CuIrCeGe2 (space group P4/nmm) was studied in DFT-PBE, where its volume of the conventional unit cell (Z = 2) equals 182.8 Å³.

Sc2LiGa3 (space group P3m1) was studied in HISS, where its volume of the conventional unit cell equals 106.6 Å³ and its number of atoms in the cell equals 6.

ZrTaSi2 (space group Pmc21) was studied in PET-OMAD-S (machine-learned potential), where its volume of the conventional unit cell (8 atoms) equals 128.2 Å³ and its volume per atom equals 16.03 Å³.

Within SevenNet-l3i5 (machine-learned potential), NiRhYB2C (space group I-4m2) is found to have a volume of the conventional unit cell (Z = 2) of 140.5 Å³ and a volume per atom of 11.71 Å³.

NbLaO4 (space group P-4m2) was studied in DFT-PBEsol, where its volume of the conventional unit cell equals 74.07 Å³ and its number of atoms in the cell equals 6.

Within HSE06+D3(BJ), Mo2TiSe6 (space group P3m1) is found to have a volume of the conventional unit cell (9 atoms) of 173.3 Å³.

Within DFT-r2SCAN, CuCa3 (space group P4/mmm) is found to have a volume of the conventional unit cell of 127.2 Å³, a number of atoms in the cell of 4 and a volume per atom of 31.80 Å³.

Within DFT-r2SCAN, Au2Zr5O (space group I4/mmm) is found to have a volume of the conventional unit cell (16 atoms) of 299.5 Å³.

Within r2SCAN+rVV10, SnIn6CdTe8Se4 (space group P1) is found to have a volume of the conventional unit cell of 673.8 Å³ and a number of formula units Z of 1.

Within DFT-r2SCAN, Zn4Ca2SrBaGe4 (space group C2/m) is found to have a volume of the conventional unit cell (24 atoms) of 570.8 Å³.

Sn4PbSeTe4 (space group I4/mmm) was studied in HISS, where its volume of the conventional unit cell equals 627.9 Å³, its number of atoms in the cell equals 20 and its volume per atom equals 31.40 Å³.

Within r2SCAN+SOC, Pt6Pd2Rh (space group Immm) is found to have a volume of the conventional unit cell of 270.4 Å³ and a number of formula units Z of 2.

Within DFT (LDA), WP2 (space group P6_3/mmc) is found to have a volume of the conventional unit cell of 95.94 Å³ and a number of formula units Z of 2.

Nb2Se (space group P4/nmm) was studied in DFT-r2SCAN, where its volume of the conventional unit cell (Z = 2) equals 117.6 Å³ and its volume per atom equals 19.60 Å³.

Bi2AsSeS (space group C2/m) was studied in TM, where its volume of the conventional unit cell (Z = 4) equals 523.3 Å³ and its volume per atom equals 26.16 Å³.

Within DFT-r2SCAN, Ag5S2Cl (space group C2/m) is found to have a volume of the conventional unit cell of 326.8 Å³, a number of formula units Z of 2 and a volume per atom of 20.43 Å³.

Within DFT-PBEsol, Nb2N (space group P6_3/mmc) is found to have a volume of the conventional unit cell of 79.72 Å³, a number of formula units Z of 2 and a volume per atom of 13.29 Å³.

Within DFT-PBE, AlP (space group R-3m) is found to have a volume of the conventional unit cell (hexagonal axes, Z = 6) of 257.4 Å³ and a volume per atom of 21.45 Å³.

cubic ZrO2 (space group Fm-3m) was studied in RPBE, where its volume of the conventional unit cell (12 atoms) equals 136.6 Å³.

Within LDA+U, TiIn2CaO6 (space group R3) is found to have a volume of the conventional unit cell (hexagonal axes) of 366.4 Å³ and a number of formula units Z of 3.

Nb2O5 (space group I4/mmm) was studied in MACE-MPA-0 (machine-learned potential), where its volume of the conventional unit cell equals 272.3 Å³ and its number of atoms in the cell equals 14.

Within PBE+D3, InAlP2 (space group I-42d) is found to have a volume of the conventional unit cell (16 atoms) of 362.7 Å³.

Co9HoSi2 (space group I4_1/amd) was studied in DFT-PBE, where its volume of the conventional unit cell equals 580.8 Å³ and its number of atoms in the cell equals 48.

Within SevenNet-l3i5 (machine-learned potential), GeSb2Se2Te2 (space group Imm2) is found to have a volume of the conventional unit cell (14 atoms) of 419.7 Å³.

Al2WTi3C2 (space group P3m1) was studied in MACE-MPA-0 (machine-learned potential), where its volume of the conventional unit cell (8 atoms) equals 108.8 Å³ and its volume per atom equals 13.60 Å³.

W7Cu4Y4TeO32 (space group P1) was studied in DFT-HSE06, where its volume of the conventional unit cell (48 atoms) equals 598.6 Å³.

NiPdAs (space group P-62m) was studied in DFT-PBEsol, where its volume of the conventional unit cell equals 121.6 Å³ and its number of formula units Z equals 3.

Within r2SCAN+SOC, PdCl4 (space group I41md) is found to have a volume of the conventional unit cell (20 atoms) of 457.7 Å³.

Within DFT-r2SCAN, MgCu2-type Mo2Hf is found to have a volume of the conventional unit cell (24 atoms) of 429.6 Å³ and a volume per atom of 17.90 Å³.

Within DFT-PBEsol, red lead (Pb3O4) is found to have a volume of the conventional unit cell (Z = 4) of 516.5 Å³ and a volume per atom of 18.45 Å³.

Within DFT-PBEsol, Hf5Si3N (space group P6_3/mcm) is found to have a volume of the conventional unit cell of 286.0 Å³ and a number of formula units Z of 2.

IrYLa2Sr (space group P4/mmm) was studied in DFT-r2SCAN, where its volume of the conventional unit cell (5 atoms) equals 185.5 Å³.